Computed values

| Crystal | Space group | System | Theory | Remark | Result |
|---|---|---|---|---|---|
| CoCrTaTi | F4̄3m, cubic | - | r2SCAN meta-GGA | - | plasma frequency 3.15 eV; rms Fermi velocity 3.78 ×10⁵ m/s; resistivity times mean free path 20.2 ×10⁻¹⁶ Ω m² |
| CaAl2Sb2O7 | R32 | - | r2SCAN shifted to the HSE06 gap | - | refractive index at 589 nm (across c) 1.95; refractive index at 589 nm (along c) 1.82 |
| Pt₂Pd₃Fe₃ | Cmmm, orthorhombic | - | r2SCAN meta-GGA | - | mean Bader charge (Fe) 0.78 e; mean Bader charge (Pd) -0.28 e; mean Bader charge (Pt) -0.74 e |
| ordered Sn₀.₅Ge₀.₅Te | C2, monoclinic | Bi_Sn (site 2 of 3), 1 in every 9 substituted | DFT-LDA | doubtful | substitution energy 0.56 eV |
| In₉Sc₂Y | P4/mmm, tetragonal | - | r2SCAN meta-GGA | - | states at the Fermi level per eV per atom of its element (Y 4d) 0.53; states at the Fermi level per eV per atom of its element (Sc 3d) 0.72; states at the Fermi level per eV per atom of its element (In 5s) 0.14; states at the Fermi level per eV per atom of its element (In 5p) 0.26 |
| CsBrF₂ | R3̄m, rhombohedral | - | SCAN | doubtful: it includes the strain energy of another functional's geometry | energy of formation -1.96 eV per atom |
| stannite Cu2CdSnS4 | I-42m | (001) surface | r2SCAN+rVV10 | may be polar | surface energy 1.19 J/m² |
| In₂Sr₃P₄ | Pnnm, orthorhombic | Hᵢ | DD-RSH-CAM | - | transition level above valence band (+1/-1) 1.15 eV; transition level below conduction band (+1/-1) 0.28 eV |